Calculated properties

We ran r2SCAN meta-GGA on a film of CuZn on 4H-SiC(000-1) and found that its interfacial energy σ is 2.35 J m⁻².
We ran HSE06 hybrid DFT on Gd2Si2O7 in #12 and found that its ΔHf is -3.31 eV/atom.
We ran TASK on ordered Ba0.5Sr0.5Sn2O3 in #38 and found that its reciprocal of the direction-averaged inverse hole effective mass is 0.409 m_0.
When K2SiS4 in #5 is calculated with HSE06 hybrid DFT, the computed E_gap is 3.89 eV.
When R-3m LaCuO2(01-12) on P4/nmm LaOF(100) is calculated with r²SCAN+rVV10 with HSE06 band edges, the VBM of the film relative to the substrate is 1.14 eV and the CBM of the film relative to the substrate is -1.44 eV.
When a Se vacancy in Sr2Si2Se5 in #14 (site 4e at 0.09 0.08 0.94) is calculated with r²SCAN+rVV10 with HSE06 band edges (remark: further charges may be stable), the N_unpaired (q = +2) is 0.00, the N_unpaired (q = 0) is 0.00, the N_unpaired (q = -1) is 1 and the N_unpaired (q = -2) is 0.00.
When Sr3EuCl8 in #139 is calculated with HSE06 hybrid DFT, the computed E_gap is 3.89 eV.
We ran MACE-MPA-0 (machine-learned potential) on Mg4GeSe5 in #87 (+1.5% biaxial strain in the (001) plane) and found that its volume is 21.9 Å³/atom.
We ran GGA-PBEsol on the (001) Na3BrI2 surface in #71 (13.3 Å film) and found that its E_vac − E_VBM is 5.75 eV.
When Mg2Cd2BeTe5 in #160 is calculated with PET-OMAD-S (machine-learned potential) (remark: without LO-TO splitting), the ω_max(Γ) is 463 cm^-1.
When Ca2Ga2S5 in P-3m1 is calculated with BEEF-vdW, the electron band mass is 0.22 m_0.
We ran r²SCAN+U, with HSE06's ε∞ on NiTa2O6 in #60 and found that its static dielectric constant κ is 38.5. When NiTa2O6 (P42/mnm) is measured, the static permittivity is 25 (ceramic, at microwave frequencies).
When Y4Rh9Ga5 in #166 is calculated with r2SCAN meta-GGA, the ΔHf is -0.89 eV/atom.
When Pb4Bi in #164 is calculated with PET-OMat-S (machine-learned potential), the lowest optical phonon frequency at Γ (imaginary shown as negative) is 16.11 cm^-1.
When Heusler Cu2TiAl is calculated with r2SCAN meta-GGA, the relative increase in electrical resistivity with temperature at 300 K is 0.37 % per K, the 77 K resistivity is 2.4 μΩ-cm, the lowest 8 nm nanowire resistivity among the three axes at 300 K is 25 μΩ-cm, the 300 K current-weighted mean free path of conduction electrons is 7.6 nm, the Drude lifetime τD at T = 300 K is 13 fs and the electron thermal conductivity ke at 300 K (WF law) is 47 W/mK.
We ran Boltzmann equation in r²SCAN, with Te's mass set to 32 on ZnInAsTe in #160 (temperature: 300, mass of: Te, mass: 32.0) and found that its r2SCAN Boltzmann-transport lattice thermal conductivity κ_lat at 300 K, averaged over x, y and z, with the mass of one element artificially changed is 16.62 W/mK, its maximum directional κL at 300 K from the r2SCAN phonon Boltzmann transport equation with one element's mass modified is 17.28 W/mK, its r2SCAN BTE phonon thermal conductivity κph in the direction of poorest heat conduction at 300 K, with one element assigned a different mass is 15.30 W/mK, its ratio of maximum to minimum directional lattice thermal conductivity at 300 K from the Boltzmann transport equation with r2SCAN and an altered atomic mass for one element is 1.13, its κ_lat (avg., isotopically pure, 300 K, r2SCAN-BTE, mass of one element modified) is 16.87 W/mK and its mean relative phonon linewidth at 300 K (BTE, r2SCAN, one element's mass changed) is 1.27 %.
When Sr2PdCu2 in #15 is calculated with r2SCAN meta-GGA, the average Sr Bader charge is 1.27 e, the average Pd Bader charge is -1.23 e and the average Cu Bader charge is -0.65 e.
We ran r²SCAN+rVV10 on C12H12Br2CdN2 in #15 and found that its c-axis electron effective mass is 1.7 m_0.
We ran rVV10 on NbOIBr2 in C2 (remark: without LO-TO splitting) and found that its ω_max(Γ) is 501 cm^-1.
We ran r²SCAN+rVV10 on a neutral P vacancy in AgIn3P2Se2 in #115 (P-rich) and found that its ΔEf without atomic relaxation is 3.05 eV and its change in total magnetic moment is 0.9 μ_B.
When ordered Cs0.5Rb0.5In0.5Ga0.5O2 in #82 (at 3 GPa) is calculated with r2SCAN meta-GGA, the static dielectric constant κ is 9.8.
We ran r2SCAN meta-GGA on LaNiRuB2 in #119 and found that its Vzz(La) is -20.3 ×10²¹ V/m², its La-site field-gradient asymmetry parameter is 0.00, its absolute value of eQV_zz/h at the lanthanum nucleus is 101 MHz, its highest zero-field quadrupole resonance frequency of the La nuclei is 21.7 MHz, its Vzz(Ni) is 2.29 ×10²¹ V/m² and its Ni-site field-gradient asymmetry parameter is 0.00.
When Eu2Cu6P5 in #139 is calculated with r2SCAN meta-GGA, the percentage lattice strain Δa/a at 1% volume dilatation is 0.33 and the percentage lattice strain Δc/c at 1% volume dilatation is 0.33.
We ran r²SCAN+rVV10 on amorphous Al2O3-HfO2-La2O3 (40 mol% HfO2 and 16.8 mol% La2O3, balance Al2O3) (remark: a learned potential made the glass) and found that its optical dielectric constant is 3.54 and its εs is 15.1.
We ran r2SCAN meta-GGA on the (111) Heusler LaAg2In surface (La termination above Ag and, on the other side, Ag termination above In) and found that its average surface formation energy is 0.97 J m⁻² and its mean direction-averaged surface stress (tensile positive) is 2.2 N/m.
When FeTi6SbO16 in #3 is calculated with HSE06, on the structure from r²SCAN+U, the electronic dielectric constant is 5.60.
We ran r²SCAN+SOC on holes in Ca5Al2P6 in Pbam (remark: The undoped crystal's own electrons and holes change the coefficient by 10 μV/K or more up to 10¹⁹ per cm³ at 900 K, and the second set's often at heavier doping and lower temperature too. Those values hang on the gap, and on giving electrons and holes the same relaxation time. r2SCAN usually makes a gap too narrow. HSE06 gives these bands a gap of 1.19 eV) and found that its peak τ-scaled power factor σS²/τ at 300 K is 15 ×10¹⁰ W/(m K² s), its peak τ-scaled power factor σS²/τ at 600 K is 23 ×10¹⁰ W/(m K² s) and its peak τ-scaled power factor σS²/τ at 900 K is 27 ×10¹⁰ W/(m K² s).
When LaSn4 in #74 is calculated with r2SCAN meta-GGA, the G is 20.8 GPa, the tensile modulus is 55.3 GPa, the Poisson's ratio is 0.33, the calculated density is 7.25 g/cc, the K is 54.0 GPa and the elastic anisotropy (universal index) is 1.5.
We ran r2SCAN meta-GGA on Ni5PtZn2 in Cmmm and found that its nickel 3d occupation number per atom is 8.9, its normalized first moment of the occupied Ni 3d projected density of states about EF is -1.80 eV, its platinum 5d occupation number per atom is 9.2, its normalized first moment of the occupied Pt 5d projected density of states about EF is -3.74 eV, its zinc 3d occupation number per atom is 10 and its normalized first moment of the occupied Zn 3d projected density of states about EF is -7.27 eV.
When MgV4GaC2 in P-6m2 is calculated with r2SCAN meta-GGA, the interband part of Im ε(ω) at a photon energy of 0.5 eV is 68, the interband part of Im ε(ω) at a photon energy of 0.75 eV is 48, the interband part of Im ε(ω) at a photon energy of 1 eV is 38, the interband part of Im ε(ω) at a photon energy of 1.25 eV is 23, the interband part of Im ε(ω) at a photon energy of 1.5 eV is 17 and the interband part of Im ε(ω) at a photon energy of 2 eV is 20.
We ran HSE06 hybrid DFT on O vacancy in kyanite (Al2SiO5) in P-1 (site 2i at 0.44 0.72 0.94) (remark: further charges may be stable) and found that its FWHM at 300 K of the luminescence from electron capture by a centre of charge +1 is 0.91 eV.
We ran r2SCAN meta-GGA on Nb3Ni2Pt3 in #71 and found that its Vzz(Ni) is -1.75 ×10²¹ V/m², its Ni-site field-gradient asymmetry parameter is 0.71, its absolute value of eQV_zz/h at the nickel nucleus is 6.85 MHz and its highest zero-field quadrupole resonance frequency of the Ni nuclei is 3.70 MHz.